Simulation summary

1. BiSbTe₃ (R3m, #160): PBE+D3(BJ) cell volume (hexagonal axes) 487.9 Å³, number of formula units Z 3
2. CaLa₂NbO₆ (P2₁/c, #14): PBEsol cell volume (20 atoms) 276.6 Å³, volume per atom 13.83 Å³
3. Y2RuSi (Amm2): r²SCAN cell volume (8 atoms) 175.3 Å³
4. defect chalcopyrite CdGa2Te4 (I-4): r2SCAN+rVV10 cell volume 447.4 Å³, number of formula units Z 2
5. Pt (Im-3m, #229): SevenNet-l3i5 (machine-learned potential) cell volume (2 atoms) 31.88 Å³
6. C₄ErTi (Pmmm, #47): PET-OMat-S (machine-learned potential) cell volume (6 atoms) 56.63 Å³, volume per atom 9.438 Å³
7. Ca4PbO5 (I4/m): SevenNet-l3i5 (machine-learned potential) cell volume (Z = 2) 299.2 Å³
8. GeTa₂Te (Imm2, #44): PBEsol cell volume 151.8 Å³, number of atoms in the cell 8
9. Ir₃SSeTe₄ (Cm, #8): r²SCAN cell volume 398.2 Å³, number of atoms in the cell 18
10. Ba₂CuGe₆Ni (Amm2, #38): SG4 cell volume (20 atoms) 399.1 Å³
11. GeSi9 (R3m): HISS cell volume (hexagonal axes) 604.2 Å³, number of formula units Z 3, volume per atom 20.14 Å³
12. C₂SiTa (R3m, #160): SevenNet-l3i5 (machine-learned potential) cell volume (hexagonal axes, Z = 3) 149.0 Å³
13. Ca₂H₆Os (Fm-3m, #225): r²SCAN cell volume 375.1 Å³, number of formula units Z 4
14. AlGaIn₂NSb₃ (Pmm2, #25): r2SCAN+SOC cell volume (Z = 1) 211.1 Å³
15. Co₃IrMo₄ (Pmm2, #25): r²SCAN cell volume (8 atoms) 106.3 Å³
16. AsRhV (P-62m, #189): r²SCAN cell volume (Z = 3) 132.5 Å³
17. Si₃Y₂ (Imm2, #44): optB88-vdW cell volume (Z = 2) 214.5 Å³
18. N₃NbTa₂ (P-6m2, #187): PBE cell volume 131.5 Å³, number of atoms in the cell 12, volume per atom 10.96 Å³
19. KSnAs (P63mc): LDA cell volume 176.4 Å³, number of formula units Z 2
20. Au₂InLu₂ (P4/mbm, #127): PBEsol cell volume (10 atoms) 216.4 Å³
21. Be₅N₆Si₂ (C2, #5): HSE06 cell volume 795.6 Å³, number of formula units Z 8
22. CdCsNaO₂ (I-4m2, #119): r²SCAN cell volume 195.3 Å³, number of atoms in the cell 10
23. Hf2TaVCr8 (P-4m2): MS-B86bl cell volume (12 atoms) 163.7 Å³, volume per atom 13.65 Å³
24. TaNi2 (Fd-3m): EAM (force field) cell volume 303.4 Å³, number of formula units Z 8